AgAu2O4 (No. 88), at 300 K by DFT (r2SCAN) → frequency below which phonons contribute 50% of κ_L in 100 nm grains 77 cm-1, frequency below which phonons contribute 90% of κ_L in 100 nm grains 180 cm-1
Mg2SnSiP4 (No. 82), at 300 K by DFT (r2SCAN) → frequency below which phonons contribute 50% of κ_L in 100 nm grains 76 cm-1, frequency below which phonons contribute 90% of κ_L in 100 nm grains 215 cm-1